According to HSE06, BaBON (R3c) has a unit cell volume (hexagonal axes, 72 atoms) of 1113 Å³.

According to r²SCAN+U+rVV10, CdMn2SnCl8 (P2/m) has a unit cell volume of 294.6 Å³, a number of atoms in the cell of 12 and a volume per atom of 24.55 Å³.

According to PBEsol, Sc<sub>3</sub>O<sub>4</sub>At (P4/mmm) has a unit cell volume of 121.5 Å³, a number of formula units Z of 1 and a volume per atom of 15.19 Å³.

According to r2SCAN, CeNiSi (I4<sub>1</sub>md) has a unit cell volume of 226.4 Å³ and a number of formula units Z of 4.

At the LDA level, MoB<sub>2</sub> (P6<sub>3</sub>/mmc) shows a unit cell volume of 105.9 Å³ and a number of atoms in the cell of 12.

According to mBEEF, Bi<sub>2</sub>OS<sub>2</sub> (Ibam) has a unit cell volume (Z = 4) of 449.6 Å³.

At the optB86b-vdW level, Mg<sub>2</sub>C<sub>2</sub>AsN<sub>3</sub> (C2) shows a unit cell volume of 312.6 Å³ and a number of atoms in the cell of 16.

According to r2SCAN, ScVO<sub>4</sub> (P2/c) has a unit cell volume (Z = 2) of 122.4 Å³.

According to r2SCAN, La2Ti5O13 (C2) has a unit cell volume (Z = 8) of 1890 Å³ and a volume per atom of 11.81 Å³.

At the r2SCAN level, AgZn<sub>2</sub>GaSe<sub>4</sub> (I-42m) shows a unit cell volume (16 atoms) of 380.2 Å³ and a volume per atom of 23.76 Å³.

According to r²SCAN+U, CoInCl<sub>3</sub> (Pnma) has a unit cell volume of 467.6 Å³ and a number of formula units Z of 4.

At the PBEsol level, Zn5SnSe4Te2 (Pmm2) shows a unit cell volume (Z = 1) of 256.6 Å³.